Computed values

[DFT (PBEsol)] NbHfAl4C5 (#160): unit cell volume (hexagonal axes, Z = 3) = 376.7 Å³
[PET-OMat-S (machine-learned potential)] AlIn7N3Sb5 (#156): unit cell volume (16 atoms) = 437.6 Å³
[DFT (r2SCAN)] Au3Y (#59): unit cell volume (8 atoms) = 158.6 Å³, volume per atom = 19.83 Å³
[DFT (PBE)] rhombohedral Bi (R-3m): unit cell volume (hexagonal axes, 6 atoms) = 220.1 Å³
[GFN1-xTB (tight binding)] Ga2In2N3As (#160) (remark: doubtful: it relaxed to a cell whose proportions differ from the given one's by over 8%): unit cell volume (hexagonal axes, 24 atoms) = 391.5 Å³
[DFT (PBEsol)] SrAgP (P63/mmc): unit cell volume = 135.0 Å³, number of atoms in the cell = 6
[r²SCAN+rVV10] SrPt4Bi12 (Im-3): unit cell volume = 979.5 Å³, number of atoms in the cell = 34
[DFT (PBEsol)] Nb2SrBaO6 (#123): unit cell volume = 132.3 Å³, number of formula units Z = 1
[r²SCAN+rVV10] bismuth sulphide (Bi2S3) (#166): unit cell volume (hexagonal axes, 15 atoms) = 392.6 Å³
[PBE+D3(BJ)] CuPt-ordered AlGaAs2 (#160): unit cell volume (hexagonal axes) = 274.3 Å³, number of atoms in the cell = 12
[DFT (r2SCAN)] Ga5P2As2Sb (#8): unit cell volume = 456.0 Å³, number of formula units Z = 2
[DFT-LDA] Ga4PAsSb2 (#82): unit cell volume (16 atoms) = 384.8 Å³, volume per atom = 24.05 Å³
[SevenNet-0 (machine-learned potential)] CsPO2 (#152): unit cell volume = 348.1 Å³, number of formula units Z = 3
[DFT (r2SCAN)] MoW3Si8 (#65): unit cell volume = 322.1 Å³, number of formula units Z = 2
[PET-MAD (a learned potential that was trained on r²SCAN), at its own relaxed structure and not DFT's] A15 AuZr3 (#223): unit cell volume (Z = 2) = 167.8 Å³
[DFT (r2SCAN)] Be3Sr4Si3F2 (#160): unit cell volume (hexagonal axes) = 730.1 Å³, number of atoms in the cell = 36
[DFT (r2SCAN)] AlRb2BO4 (#216): unit cell volume = 416.3 Å³, number of atoms in the cell = 32, volume per atom = 13.01 Å³
[hybrid DFT (HSE06)] Zr3Ca4O10 (#61): unit cell volume (68 atoms) = 901.7 Å³
[DFT (r2SCAN)] ZrYP2 (#12): unit cell volume (8 atoms) = 163.5 Å³, volume per atom = 20.44 Å³
[DFT (r2SCAN)] Be3CdSeTe3 (#38): unit cell volume (Z = 2) = 386.4 Å³
[CHGNet 0.3.0 (machine-learned potential)] PdPtGeSi (#11): unit cell volume = 129.7 Å³, number of atoms in the cell = 8
[DFT (r2SCAN)] FeRbF3 (#123): unit cell volume = 72.45 Å³, number of formula units Z = 1
[r²SCAN+rVV10] RuLaCN (#47): unit cell volume (4 atoms) = 57.44 Å³, volume per atom = 14.36 Å³
[DFT (r2SCAN)] Ru15Sr8As16 (#115): unit cell volume (39 atoms) = 786.2 Å³, volume per atom = 20.16 Å³